DFT (PBEsol) predicts that tetragonal Al5PdTb in P4/mmm has a mass density of 5.330 g/cm^3, a mean nearest-neighbour distance of 2.662 angstrom, a cell parameter a of 4.273 angstrom, a c-axis lattice parameter of 6.828 angstrom and a mean Tb-site bond distance (CN = 12) of 2.969 angstrom. r2SCAN meta-GGA gives tetragonal In2MgSiP4 in I-42m a mass density of 3.63 g/cm^3, a formation energy ΔEcp relative to the most competing phases of 7 meV/atom and an E_coh per atom of 3.54 eV/atom. HSE06 hybrid DFT predicts that rhombohedral IrAuTe2 in R-3m (remark: doubtful: two programs disagree under PBEsol) has a mass density of 9.883 g/cm^3. r2SCAN+rVV10 gives non-crystalline 77.3TiO2–12.3Al2O3–10.4La2O3 (mol%) (remark: a learned potential made the glass) a ρ of 4.36 g/cm^3. r2SCAN+rVV10 predicts that non-crystalline Si0.72Ca0.17Y0.11O1.021N0.503 (remark: a learned potential made the glass) has a ρ of 2.99 g/cm^3. r2SCAN meta-GGA predicts that Hg3Zn4S3Te4 in R3m has a mass density of 6.369 g/cm^3, a mean nearest-neighbour distance of 2.532 angstrom, a cell parameter a of 4.243 angstrom, a c-axis lattice parameter of 73.76 angstrom and a mean Hg-site bond distance (CN = 4) of 2.715 angstrom. r2SCAN meta-GGA gives Ga2GeS4 in Cccm a mass density of 3.83 g/cm^3. r2SCAN meta-GGA gives hexagonal RuHfGe in P-62m a mass density of 12.06 g/cm^3, a formation energy ΔEcp relative to the most competing phases of 21 meV/atom, an E_coh per atom of 6.34 eV/atom and a density of states at the Fermi energy of 0.36 per eV per atom. r2SCAN meta-GGA gives monoclinic Rh2MnSO8 in P2/m a mass density of 6.186 g/cm^3, a mean nearest-neighbour distance of 1.778 angstrom, a cell parameter a of 4.317 angstrom, a length of lattice vector b of 5.819 angstrom, a c-axis lattice parameter of 4.497 angstrom and an angle β between the conventional lattice vectors a and c of 90.82 deg. r2SCAN meta-GGA predicts that tetragonal Cu5O in I4/mmm has a mass density of 8.12 g/cm^3, a formation energy ΔEcp relative to the most competing phases of 127 meV/atom, an E_coh per atom of 3.85 eV/atom and a density of states at the Fermi energy of 0.20 per eV per atom. r2SCAN+rVV10 gives InSn2Bi in Fm-3m (remark: elastically unstable) a mass density of 8.40 g/cm^3. r2SCAN meta-GGA gives tetragonal NbCu5O4 in P4/n a mass density of 6.10 g/cm^3, a formation energy ΔEcp relative to the most competing phases of 306 meV/atom, an E_coh per atom of 4.66 eV/atom and a density of states at the Fermi energy of 0.06 per eV per atom. r2SCAN+rVV10 predicts that tetragonal SnMgAg2Te4 in I-42m has a mass density of 5.46 g/cm^3, a formation energy ΔEcp relative to the most competing phases of 42 meV/atom and an E_coh per atom of 3.04 eV/atom. r2SCAN+rVV10 predicts that amorphous In91Hf9 oxide (remark: a learned potential made the glass) has a ρ of 7.24 g/cm^3. DFT (PBEsol) gives orthorhombic HfScB4 in Immm a mass density of 7.57 g/cm^3, a formation energy ΔEcp relative to the most competing phases of -1 meV/atom and a density of states at the Fermi energy of 0.19 per eV per atom. r2SCAN meta-GGA gives Mg10Ag12CdPb in C2/m a mass density of 6.942 g/cm^3, a mean nearest-neighbour distance of 2.817 angstrom, a mean bond length at the Pb site for 14-fold coordination of 3.153 angstrom and a mean bond length at the Cd site for 14-fold coordination of 3.078 angstrom. r2SCAN meta-GGA gives cubic Ir7Dy4Ge6 in Im-3m a mass density of 13.89 g/cm^3, a formation energy ΔEcp relative to the most competing phases of -83 meV/atom and a density of states at the Fermi energy of 0.30 per eV per atom. r2SCAN+rVV10 predicts that orthorhombic SrBa2SiCl2 in Immm has a mass density of 3.795 g/cm^3, a mean nearest-neighbour distance of 3.166 angstrom, a cell parameter a of 4.779 angstrom, a length of lattice vector b of 6.331 angstrom, a c-axis lattice parameter of 13.34 angstrom and a mean Ba-site bond distance (CN = 2) of 3.166 angstrom. r2SCAN+rVV10 gives non-crystalline 45.5SnO2–19.8Ga2O3–34.7ZnO (mol%) (remark: a learned potential made the glass) a ρ of 6.003 g/cm^3, a Young's modulus of 116.563 GPa, a mean cation coordination number of 5.068, a bond length (mean) of 2.000 angstrom and a formation energy of -1.792 eV/atom. r2SCAN meta-GGA predicts that trigonal CuGe3 in P-3m1 has a mass density of 5.85 g/cm^3, a formation energy ΔEcp relative to the most competing phases of 27 meV/atom, an E_coh per atom of 3.86 eV/atom and a density of states at the Fermi energy of 0.11 per eV per atom. r2SCAN meta-GGA gives orthorhombic AlMnLu in Imma a mass density of 7.50 g/cm^3, an E_coh per atom of 4.10 eV/atom and a density of states at the Fermi energy of 0.716 per eV per atom. r2SCAN meta-GGA gives orthorhombic SnCu3F8 in C222 a mass density of 4.46 g/cm^3. r2SCAN+rVV10 predicts that rhombohedral Ga2Ni3La5Si3BrF in R3m has a mass density of 6.02 g/cm^3, a formation energy ΔEcp relative to the most competing phases of 50 meV/atom, an E_coh per atom of 5.13 eV/atom and a density of states at the Fermi energy of 0.51 per eV per atom. HSE06+D3 gives monoclinic C3H5AuIN in P21/m a mass density of 3.703 g/cm^3, a mean nearest-neighbour distance of 1.313 angstrom, a cell parameter a of 4.733 angstrom, a length of lattice vector b of 6.940 angstrom, a c-axis lattice parameter of 10.40 angstrom and an angle β between the conventional lattice vectors a and c of 95.78 deg. r2SCAN meta-GGA predicts that amorphous Ca59Zr20Ti16P5 (remark: a learned potential made the glass; the alloy has partly unmixed) has a ρ of 2.57 g/cm^3. r2SCAN meta-GGA predicts that orthorhombic Al3GaSbAs3 in Pmm2 has a mass density of 4.241 g/cm^3, a mean nearest-neighbour distance of 2.484 angstrom, a cell parameter a of 4.101 angstrom, a length of lattice vector b of 8.208 angstrom, a c-axis lattice parameter of 5.783 angstrom and a mean bond length at the As site for 4-fold coordination of 2.476 angstrom. r2SCAN meta-GGA gives AlTiNbO6 in Cmmm a mass density of 4.71 g/cm^3, a formation energy ΔEcp relative to the most competing phases of 42 meV/atom and an E_coh per atom of 6.66 eV/atom. r2SCAN+rVV10 gives tetragonal Cd2TeSe in P-4m2 a mass density of 5.71 g/cm^3, a formation energy ΔEcp relative to the most competing phases of 15 meV/atom and an E_coh per atom of 2.57 eV/atom. r2SCAN+U gives tetragonal CuLiO in I4/mmm a mass density of 4.25 g/cm^3 and a formation energy ΔEcp relative to the most competing phases of -30 meV/atom. r2SCAN meta-GGA gives cubic NiCo2Fe in Fm-3m a mass density of 8.70 g/cm^3, a formation energy ΔEcp relative to the most competing phases of 99 meV/atom, an E_coh per atom of 4.72 eV/atom and a density of states at the Fermi energy of 0.68 per eV per atom. r2SCAN+rVV10 gives trigonal BiMgSrI in P-3m1 a mass density of 5.05 g/cm^3, a formation energy ΔEcp relative to the most competing phases of 9 meV/atom and an E_coh per atom of 3.13 eV/atom. HSE06 hybrid DFT gives Mg2Pb2SSe3 in P3m1 a mass density of 4.870 g/cm^3, a mean nearest-neighbour distance of 2.666 angstrom, a cell parameter a of 4.305 angstrom, a c-axis lattice parameter of 15.55 angstrom and a mean Pb-site bond distance (CN = 4) of 2.913 angstrom.